compound & space group & method & remark & result \\
\hline
Ag$_{2}$LaZn$_{4}$ & I4/mmm, #139 & r2SCAN & - & cell volume 252.9 Å³; number of formula units Z 2 \\
RbKSnS2 & Pnma & r2SCAN+rVV10 & - & cell volume (Z = 4) 635.8 Å³ \\
C6H8Br4Hg2N2 & P-1 & PET-MAD-S 1.6+D3(BJ) (machine-learned potential) & - & cell volume 334.3 Å³; number of atoms in the cell 22; volume per atom 15.19 Å³ \\
AlAsGaP & Pmc2$_{1}$, #26 & GFN1-xTB (tight binding) & - & cell volume 177.5 Å³; number of atoms in the cell 8; volume per atom 22.18 Å³ \\
La2CuSi3 & Fmmm & r2SCAN & - & cell volume (Z = 8) 1030 Å³ \\
sudovikovite (PtSe$_{2}$) & - & r2SCAN+D4 & - & cell volume 64.68 Å³; number of atoms in the cell 3 \\
BeH$_{12}$N$_{6}$Na$_{4}$ & Fdd2, #43 & r2SCAN & - & cell volume 1682 Å³; number of atoms in the cell 184 \\
InAl2As3 & I-4m2 & LDA & - & cell volume 288.3 Å³; number of formula units Z 2 \\
LaYGa2O6 & P-3m1 & SevenNet-0 (machine-learned potential) & - & cell volume (Z = 1) 135.9 Å³ \\
AsBa$_{2}$F$_{2}$SbZn$_{2}$ & P4mm, #99 & HSE06 & - & cell volume (8 atoms) 184.3 Å³; volume per atom 23.04 Å³ \\
Nb$_{2}$S$_{3}$Se$_{4}$TeW$_{2}$ & Cm, #8 & LDA & - & cell volume (24 atoms) 482.7 Å³ \\
CHf$_{4}$N & I4$_{1}$md, #109 & MS0 & - & cell volume 373.5 Å³; number of atoms in the cell 24 \\
Ba$_{3}$InO & Pm$\bar{3}$m, #221 & PET-OMAD-S (machine-learned potential) & - & cell volume 160.8 Å³; number of atoms in the cell 5 \\
AcH$_{6}$Rh & R$\bar{3}$m, #166 & PBEsol & - & cell volume (hexagonal axes, Z = 3) 231.2 Å³ \\
Hg$_{2}$Mg$_{2}$S$_{3}$Te & Cmmm, #65 & AM05 & - & cell volume (16 atoms) 346.1 Å³; volume per atom 21.63 Å³ \\
Ba3W2O9 & R-3c & r2SCAN & - & cell volume (hexagonal axes) 1252 Å³; number of atoms in the cell 84; volume per atom 14.90 Å³ \\
Zr2CN & R-3m & r2SCAN & - & cell volume (hexagonal axes, Z = 3) 150.8 Å³; volume per atom 12.57 Å³ \\
Br$_{6}$CaKTb & P$\bar{3}$1c, #163 & r2SCAN+rVV10 & - & cell volume 637.2 Å³; number of formula units Z 2 \\
GaRh$_{2}$V & I4/mmm, #139 & PBEsol & - & cell volume 106.7 Å³; number of formula units Z 2 \\
B$_{4}$Pt$_{5}$ & Cmcm, #63 & PBE & - & cell volume 510.5 Å³; number of formula units Z 4 \\
CaN$_{2}$O$_{2}$Sc$_{2}$Sr & Pm, #6 & HSE06 & - & cell volume (8 atoms) 132.7 Å³ \\
AlAs$_{3}$Sc$_{2}$ & Immm, #71 & PBE & - & cell volume 241.1 Å³; number of atoms in the cell 12 \\
CoPt & Pm$\bar{3}$m, #221 & LDA & - & cell volume 25.54 Å³; number of formula units Z 1 \\
As$_{3}$GaIn$_{3}$N & Amm2, #38 & PBEsol & - & cell volume (Z = 2) 372.1 Å³; volume per atom 23.26 Å³ \\
LiO$_{8}$P$_{3}$ & C2/m, #12 & AM05 & doubtful: it relaxed to a cell whose proportions differ from the given one's by over 8% & cell volume (24 atoms) 293.6 Å³ \\
rhombohedral GaLaO$_{3}$ & - & r2SCAN+D3(BJ) & - & cell volume (hexagonal axes) 350.4 Å³; number of formula units Z 6; volume per atom 11.68 Å³ \\
As$_{2}$CdO$_{7}$Zn & P1, #1 & PBEsol & - & cell volume 140.1 Å³; number of formula units Z 1 \\
BaLi$_{2}$Mg$_{2}$Si$_{2}$ & R$\bar{3}$m, #166 & PBEsol & - & cell volume (hexagonal axes, 21 atoms) 460.1 Å³ \\
MgAl7 & P-6m2 & EAM (force field) & - & cell volume 139.7 Å³; number of formula units Z 1 \\
GeS$_{4}$Y$_{6}$ & Cmcm, #63 & r2SCAN & - & cell volume 1003 Å³; number of atoms in the cell 44 \\
Bi$_{2}$O$_{4}$Pd & P4/ncc, #130 & r2SCAN & - & cell volume (Z = 4) 445.5 Å³; volume per atom 15.91 Å³ \\
Al$_{5}$Cs$_{2}$Ir$_{12}$Sb$_{2}$Zr$_{9}$ & P$\bar{4}$m2, #115 & r2SCAN & - & cell volume (30 atoms) 605.4 Å³; volume per atom 20.18 Å³ \\